Computed values

DFT (r2SCAN) run on Y3PdPt2InSn2 [Amm2] finished: mean atomic volume = 21.6 Å3/atom
DFT (r2SCAN) run on HoPtSn [P-62m] finished: average on-site harmonic force constant for holmium = 104 N/m, average on-site harmonic force constant for platinum = 113 N/m, average on-site harmonic force constant for tin = 141 N/m
HSE06+SOC run on NaMgSb [P4/nmm] finished: intrinsic a-axis conductivity normalised by the relaxation time τ at 900 K = 0.0023 ×10¹⁸ per Ω m s, intrinsic σ/τ along c at 900 K = 0.0013 ×10¹⁸ per Ω m s
DFT (r2SCAN) run on Gd2VO4(PO4) [I-4m2] finished: electron effective mass in the ab plane = 1.8 m_0, electron effective mass along c = 2.6 m_0
r²SCAN+rVV10 run on SnS2 [P4_2/nmc] finished: mean atomic volume = 25.8 Å3/atom
DFT (r2SCAN) run on ScRh3C [Pm-3m] finished: average on-site harmonic force constant for scandium = 96 N/m, average on-site harmonic force constant for rhodium = 149 N/m, average on-site harmonic force constant for carbon = 204 N/m
r²SCAN and r²SCAN+rVV10 run on Ba2Ca3Sb4 [P2_1/c] finished: highest longitudinal-optic (LO) polar mode frequency = 223 1/cm
r²SCAN+rVV10 run on Tl5CuO2Te [P4/mmm] finished: density of states N(E) averaged over approximately EF ± 0.2 eV = 0.308 states/eV per atom